First-principles data

Formula  Space group  Case  Functional  Result
Ga₄NbO₈(010)  C2/m  Ga₄NbO₈ termination above Ga₄NbO₈  r2SCAN  surface energy 1.24 J/m2
BaAu₂As₂  C2/m  -  r2SCAN  mean Bader basin volume (Ba) 25.2 Å³; mean Bader basin volume (Au) 23.5 Å³; mean Bader basin volume (As) 22.4 Å³
LiPuO3  Pnma  -  r2SCAN+U  energy above hull 107 meV/atom; density 7.86 g/cm³
EuMg3Ge3  Cmcm  -  r2SCAN  magnetic moment 0.00 μB/atom